Calculated properties

When Ga2Ni2Pb [P-3m1] is calculated with HSE06, the C33 is 223.1 GPa, the C44 is 40.40 GPa, the polycrystalline Poisson's ratio ν (Hill average) is 0.366, the polycrystalline longitudinal sound velocity is 3.921 km/s, the polycrystalline shear wave velocity is 1.802 km/s and the Debye temperature ΘD from the average sound velocity is 239.4 K.
When LaO6Sr2Ta [R-3] (keeping the Ba2LaTaO6 lattice) is calculated with PBEsol, the C33 is 168.2 GPa, the C44 is 46.91 GPa, the polycrystalline Poisson's ratio ν (Hill average) is 0.279, the polycrystalline longitudinal sound velocity is 5.215 km/s, the polycrystalline shear wave velocity is 2.889 km/s and the Debye temperature ΘD from the average sound velocity is 381.3 K.
We ran r2SCAN on AuBiPd5 [P4/mmm] and found that its C33 is 174.9 GPa, its C44 is 50.53 GPa, its polycrystalline Poisson's ratio ν (Hill average) is 0.383, its polycrystalline longitudinal sound velocity is 3.900 km/s, its polycrystalline shear wave velocity is 1.699 km/s and its Debye temperature ΘD from the average sound velocity is 219.1 K.
We ran HSE06+D3(BJ) on PSiTe2Ti2 [P-4m2] and found that its C33 is 78.35 GPa, its C44 is 44.65 GPa and its polycrystalline Poisson's ratio ν (Hill average) is 0.199.